Computed values

At the GGA-PBEsol level, Ge3Sn2 (space group Cm, no. 8) shows a conventional cell volume (20 atoms) of 546.5 Å³ and a volume per atom of 27.32 Å³.

At the r²SCAN level, CaSc4B4ON2 (space group P-3m1) shows a unit cell volume of 267.4 Å³ and a number of formula units Z of 2.

At the r2SCAN+D3(BJ) level, sulfur trioxide (space group P-421c, no. 114) shows a volume of the unit cell (32 atoms) of 414.6 Å³.

According to GGA-PBEsol, F2Ga2MoO8W (space group P-4m2, no. 115) has a cell volume (14 atoms) of 184.0 Å³.

At the EAM (force field) level, CoPd3Pt2 (space group R32, no. 155) shows a unit cell volume (hexagonal axes, 18 atoms) of 255.7 Å³ and a volume per atom of 14.21 Å³.

At the r2SCAN+rVV10 level, EuHgRbSe3 (space group Cmcm, no. 63) shows a unit cell volume (Z = 4) of 723.6 Å³.

At the PET-OMat-S (machine-learned potential) level, Mg4SSeTe2 (space group P3m1, no. 156) shows a conventional cell volume of 235.8 Å³ and a number of formula units Z of 1.

At the GGA-PBEsol level, Ag2InY (space group Fm-3m, no. 225) shows a volume of the unit cell of 325.6 Å³ and a number of formula units Z of 4.

According to r²SCAN, Al4Fe3Ru3Si6 (space group P-4n2, no. 118) has a unit-cell volume (Z = 2) of 409.6 Å³ and a volume per atom of 12.80 Å³.

According to r²SCAN, CdMgS4Zn2 (space group P-42m, no. 111) has a cell volume V of 173.6 Å³ and a number of formula units Z of 1.

According to MACE-MPA-0 (a learned potential that was trained on PBE), at its own relaxed structure and not DFT's, cubic calcium zirconate has a volume of the unit cell (5 atoms) of 72.00 Å³ and a volume per atom of 14.40 Å³.

At the r²SCAN level, Ru2TaTi (space group P4/mmm, no. 123) shows a volume of the conventional unit cell (Z = 1) of 60.34 Å³ and a volume per atom of 15.09 Å³.

At the r²SCAN level, CuNb5Rh6 (space group Immm, no. 71) shows a volume of the unit cell (24 atoms) of 363.8 Å³.

At the r²SCAN level, Al3CuHf3Pd2 (space group P-62m, no. 189) shows a cell volume of 152.2 Å³ and a number of atoms in the cell of 9.

According to r2SCAN+D4+SOC, AgAu4 (space group I4/mmm, no. 139) has a unit-cell volume of 171.2 Å³, a number of formula units Z of 2 and a volume per atom of 17.12 Å³.

According to HSE, niobium pentaiodide (space group P-1, no. 2) has a volume of the unit cell (Z = 2) of 560.9 Å³ and a volume per atom of 46.74 Å³.

According to SOGGA, InGa3O6 (space group Cm) has a unit-cell volume of 227.6 Å³ and a number of formula units Z of 2.

At the r²SCAN level, B4Co3V (space group Pmm2, no. 25) shows a volume of the conventional unit cell (Z = 1) of 64.40 Å³.

According to TM, SrGaBi2 (space group P4/mmm) has a conventional cell volume (4 atoms) of 114.1 Å³.

According to GGA-PBEsol, Zr4C2AsO (space group R-3m) has a unit cell volume (hexagonal axes) of 338.7 Å³, a number of atoms in the cell of 24 and a volume per atom of 14.11 Å³.

At the SG4 level, Y2MnPt3Si4 (space group P-4m2) shows a unit-cell volume (10 atoms) of 163.7 Å³ and a volume per atom of 16.37 Å³.

According to r²SCAN, Fe2SiSe4 (space group Pnma) has a unit cell volume of 596.1 Å³ and a number of formula units Z of 4.

According to r²SCAN, InBP2 (space group R3m) has a cell volume (hexagonal axes, Z = 3) of 219.2 Å³.

At the GGA-PBE level, Ba2SrTi3O9 (space group Pmm2) shows a cell volume V of 195.9 Å³, a number of formula units Z of 1 and a volume per atom of 13.06 Å³.